* rhombohedral Eu$_3$BiO$_6$ (No. 146): r2SCAN+rVV10 unit-cell volume (hexagonal axes, 30 atoms) 467.7 Å³
* tetragonal potassium tetrafluoroaluminate (KAlF$_4$) (No. 127): r²SCAN cell volume (12 atoms) 155.8 Å³, volume per atom 12.98 Å³
* orthorhombic CsInSe (No. 63): HISS unit cell volume 432.5 Å³, number of atoms in the cell 12
* tetragonal YSeS (No. 129): r²SCAN cell volume 128.3 Å³, number of atoms in the cell 6, volume per atom 21.38 Å³
* tetragonal niobium disulfide (NbS$_2$) (No. 141): MACE-MPA-0 (machine-learned potential) unit cell volume 244.6 Å³, number of atoms in the cell 12
* HoB (R-3m): r2SCAN+D4 unit cell volume (hexagonal axes, 12 atoms) 197.9 Å³
* tetragonal LiRh$_2$NiC (No. 123): r²SCAN cell volume (5 atoms) 59.42 Å³
* Sr2CoNbO6 (Fm-3m): r²SCAN conventional cell volume (Z = 4) 469.0 Å³
* YAlC (Cmcm): r²SCAN unit cell volume 196.6 Å³, number of atoms in the cell 12
* rhombohedral Hg$_2$SSe (No. 160): GGA-PBEsol (remark: doubtful) unit cell volume (hexagonal axes) 326.6 Å³, number of formula units Z 3, volume per atom 27.22 Å³
* orthorhombic ZnAl$_3$ (No. 65): HSE cell volume 129.1 Å³, number of atoms in the cell 8
* orthorhombic HfSnO$_4$ (No. 65): r²SCAN conventional cell volume (12 atoms) 147.6 Å³
* monoclinic RbAcSiTe$_4$ (No. 11): r2SCAN+rVV10 unit cell volume (14 atoms) 528.5 Å³, volume per atom 37.75 Å³
* Sn3Te2 (P21/m): GGA-PBE unit cell volume (Z = 2) 332.3 Å³
* triclinic C$_{16}$H$_{18}$O$_6$ (No. 2): r2SCAN+rVV10 conventional cell volume 343.2 Å³, number of formula units Z 1
* tetragonal PrCoSi (No. 129): GGA-PBEsol volume of the unit cell (Z = 2) 104.9 Å³